Computed values

| compound | symmetry | functional | result |
|---|---|---|---|
| CaCu3Ga2Sb2O12 | Pn-3 | r2SCAN+U | position of the highest-frequency peak in the antimony NQR spectrum 5.05 MHz; principal component of the electric field gradient at the oxygen site -8.69 ×10²¹ V/m²; asymmetry parameter of the electric field gradient at O 0.88; magnitude of e²qQ/h at the O site 5.38 MHz; position of the highest-frequency peak in the oxygen NQR spectrum 1.45 MHz |
| Ca2MgGaN | P4/mmm | DFT (r2SCAN) | position of the highest-frequency peak in the nitrogen NQR spectrum 0.926 MHz |
| Sr2RuTaO6 | Fm-3m | DFT (r2SCAN) | position of the highest-frequency peak in the oxygen NQR spectrum 0.854 MHz |
| francium thallium scandium bromide (Fr2TlScBr6) | Fm-3m | r2SCAN+rVV10 | position of the highest-frequency peak in the bromine NQR spectrum 49.4 MHz |
| RbCeRuH6 | F-43m | DFT (r2SCAN) | position of the highest-frequency peak in the hydrogen NQR spectrum 0.044 MHz |
| barium rhodium tantalum oxide (Ba2RhTaO6) | Fm-3m | DFT (r2SCAN) | position of the highest-frequency peak in the oxygen NQR spectrum 1.55 MHz |
| Ba2SnSbO6 | Fm-3m | DFT (r2SCAN) | position of the highest-frequency peak in the oxygen NQR spectrum 2.15 MHz |
| BaSr4Ir intermetallic | C2/c | DFT (r2SCAN) | position of the highest-frequency peak in the barium NQR spectrum 5.93 MHz |